Computed values

| crystal | symmetry | case | method | third- to second-order force ratio F$_3$/F$_2$ in percent at classical thermal displacements | Γ$_{4ph}$ as a percentage of Γ$_{total}$ for heat-carrying phonons | percentage of κ$_{lat}$ carried by phonon coherences |
|---|---|---|---|---|---|---|
| La$_3$BiO$_3$ | C2/m | absolute temperature 300 K | r2SCAN | 16 | 6 | 9 |
| BaSr2In6O12 | P-6 | at 600 K | r2SCAN | 24 | 11 | 24 |
| Cd$_2$Sn$_2$As$_3$P | C2 | absolute temperature 300 K | r²SCAN+rVV10 | 19 | 20 | 1 |
| BiAlRuO$_6$ | P4$_2$nm | absolute temperature 300 K | r2SCAN | 13 | 3 | 3 |